DFT results

Q: What does DFT-r2SCAN give for Mn3Pd4Sn (I4/mmm, no. 139)?
A: The C11 is 184 GPa, the C12 is 95.1 GPa, the C13 is 127 GPa, the C33 is 182 GPa, the C44 is 84.9 GPa and the C66 is 67.8 GPa.

Task: estimate the TPSS result for B8 MgTe ((0001) plane strained biaxially by +4.5%, remaining dimensions unchanged).
Answer: directional harmonic mean hole mass ⟨1/mh*⟩⁻¹ 0.270 m_e, energy difference ΔE with respect to the unstrained lattice 35.38 meV/atom and ⟨σ∥⟩ (tension positive) 4.310 GPa

Q: What does r²SCAN+rVV10 give for Ta3TeIBr6 (P3m1, no. 156)?
A: The calculated energy gap is 0.90 eV.

Task: estimate the DFT-r2SCAN result for Rh4Zn3Ge (P4/mmm, no. 123).
Answer: avg. Bader charge (Rh) -0.50 e, avg. Bader charge (Zn) 0.50 e and avg. Bader charge (Ge) 0.48 e

Task: estimate the HSE06 with spin–orbit coupling result for holes in Mg2C3 (C2/m).
Answer: maximum power factor per unit relaxation time (PF/τ) at 300 K 24 ×10¹⁰ W/(m K² s), maximum power factor per unit relaxation time (PF/τ) at 600 K 62 ×10¹⁰ W/(m K² s) and maximum power factor per unit relaxation time (PF/τ) at 900 K 95 ×10¹⁰ W/(m K² s)

Task: estimate the DFT-r2SCAN result for HfTaCo4 (F-43m, no. 216).
Answer: μ_Hf -0.16 Bohr magnetons, μ_Ta -0.11 Bohr magnetons and μ_Co 1.40 Bohr magnetons

Task: estimate the DFT-r2SCAN result for Hf5Co2Pt (I4/mcm).
Answer: calculated energy gap 0.00 eV

Q: What does DFT-r2SCAN give for Cd4B6O13 (I-43m, no. 217)?
A: The calculated minimum direct band gap is 3.08 eV.